DFT results

r2SCAN + spin-orbit coupling run on high-temperature clinoenstatite (magnesium metasilicate) in #15, electrons finished: Seebeck coefficient at 600 K (doping 1e+18 per cm³) = -479 μV/K, Seebeck coefficient at 600 K (doping 1e+19 per cm³) = -284 μV/K, Seebeck coefficient at 600 K (doping 1e+20 per cm³) = -114 μV/K
r2SCAN + spin-orbit coupling run on Cs2F4OTe in #63, holes (remark: The holes are so heavy that they may hop rather than move in bands, which the calculation assumes) finished: Seebeck coefficient at 600 K (doping 1e+18 per cm³) = 887 μV/K, Seebeck coefficient at 600 K (doping 1e+19 per cm³) = 689 μV/K, Seebeck coefficient at 600 K (doping 1e+20 per cm³) = 490 μV/K, Seebeck coefficient at 600 K (doping 1e+21 per cm³) = 291 μV/K
HSE06 + spin-orbit coupling run on Cl2Tl in #88, electrons finished: Seebeck coefficient at 600 K (doping 1e+18 per cm³) = -705 μV/K, Seebeck coefficient at 600 K (doping 1e+19 per cm³) = -507 μV/K, Seebeck coefficient at 600 K (doping 1e+20 per cm³) = -309 μV/K, Seebeck coefficient at 600 K (doping 1e+21 per cm³) = -116 μV/K
HSE06 + spin-orbit coupling run on carlfriesite (CaO8Te3), electrons finished: Seebeck coefficient at 600 K (doping 1e+18 per cm³) = -595 μV/K, Seebeck coefficient at 600 K (doping 1e+19 per cm³) = -402 μV/K, Seebeck coefficient at 600 K (doping 1e+20 per cm³) = -236 μV/K, Seebeck coefficient at 600 K (doping 1e+21 per cm³) = -106 μV/K